Calculated properties

half-Heusler TbNiSb, holes
functional: HSE06 hybrid DFT
thermoelectric power (TEP) at 900 K with doping of 1e+18 per cubic centimetre: 73 uV/K
thermoelectric power (TEP) at 900 K with doping of 1e+19 per cubic centimetre: 208 uV/K
thermoelectric power (TEP) at 900 K with doping of 1e+20 per cubic centimetre: 203 uV/K
thermoelectric power (TEP) at 900 K with doping of 1e+21 per cubic centimetre: 72 uV/K

GeTe2 (space group #122), electrons
functional: HSE06 with spin–orbit coupling
thermoelectric power (TEP) at 900 K with doping of 1e+18 per cubic centimetre: -212 uV/K
thermoelectric power (TEP) at 900 K with doping of 1e+19 per cubic centimetre: -370 uV/K
thermoelectric power (TEP) at 900 K with doping of 1e+20 per cubic centimetre: -199 uV/K
thermoelectric power (TEP) at 900 K with doping of 1e+21 per cubic centimetre: -78 uV/K